First-principles data

crystal & space group & functional & remark & result \\
\hline
GaSiTe & #166 & HSE06 + SOC & - & 600 K intrinsic carrier concentration 9.9e+14 per cm³; 900 K intrinsic carrier concentration 6.7e+16 per cm³ \\
Cu2CdSiTeS3 & Cm & r2SCAN + SOC & The undoped crystal's own electrons and holes change the coefficient by 10 μV/K or more up to 10¹⁸ per cm³ at 900 K, and the second set's often at heavier doping and lower temperature too. Those values hang on the gap, and on giving electrons and holes the same relaxation time. r2SCAN usually makes a gap too narrow. HSE06 gives these bands a gap of 1.70 eV & 600 K intrinsic carrier concentration 2.5e+15 per cm³; 900 K intrinsic carrier concentration 1.4e+17 per cm³ \\
anti-Ruddlesden-Popper Ba4Sb2O & #139 & HSE06 + SOC & - & 600 K intrinsic carrier concentration 1.9e+15 per cm³; 900 K intrinsic carrier concentration 8.7e+16 per cm³ \\
PbCdK2 & #63 & HSE06 + SOC & - & 300 K intrinsic carrier concentration 4.5e+16 per cm³; 600 K intrinsic carrier concentration 4.7e+18 per cm³; 900 K intrinsic carrier concentration 2.9e+19 per cm³ \\
In2CdSe4 & #121 & r2SCAN + SOC & - & 600 K intrinsic carrier concentration 2.7e+14 per cm³; 900 K intrinsic carrier concentration 2.4e+16 per cm³ \\
RhTiAs & #216 & r2SCAN + SOC & The undoped crystal's own electrons and holes change the coefficient by 10 μV/K or more up to 10¹⁸ per cm³ at 900 K, and the second set's often at heavier doping and lower temperature too. Those values hang on the gap, and on giving electrons and holes the same relaxation time. r2SCAN usually makes a gap too narrow. HSE06 gives these bands a gap of 1.59 eV & 600 K intrinsic carrier concentration 1e+16 per cm³; 900 K intrinsic carrier concentration 6.4e+17 per cm³ \\
Mg2SrP2 & #164 & r2SCAN + SOC & - & 900 K intrinsic carrier concentration 2.4e+15 per cm³ \\
hexagonal Ge2Sb2Te5 & P-3m1 & r2SCAN + SOC & The undoped crystal's own electrons and holes change the coefficient by 10 μV/K or more up to 10¹⁹ per cm³ at 300 K, up to 10²⁰ at 600 K and up to 10²⁰ at 900 K, and the second set's often at heavier doping and lower temperature too. Those values, of which some even have their sign reversed, hang on the gap, and on giving electrons and holes the same relaxation time. r2SCAN usually makes a gap too narrow. HSE06 gives these bands a gap of 0.09 eV & 300 K intrinsic carrier concentration 6.5e+18 per cm³; 600 K intrinsic carrier concentration 4.3e+19 per cm³; 900 K intrinsic carrier concentration 1.1e+20 per cm³ \\
CdS & #160 & r2SCAN + SOC & - & 900 K intrinsic carrier concentration 1.9e+15 per cm³ \\
K3As & #194 & r2SCAN + SOC & The undoped crystal's own electrons and holes change the coefficient by 10 μV/K or more up to 10¹⁹ per cm³ at 600 K and up to 10²⁰ at 900 K, and the second set's often at heavier doping and lower temperature too. Those values, of which some even have their sign reversed, hang on the gap, and on giving electrons and holes the same relaxation time. r2SCAN usually makes a gap too narrow. HSE06 gives these bands a gap of 0.71 eV; The holes are so heavy that they may hop rather than move in bands, which the calculation assumes & 600 K intrinsic carrier concentration 7.6e+17 per cm³; 900 K intrinsic carrier concentration 7e+18 per cm³ \\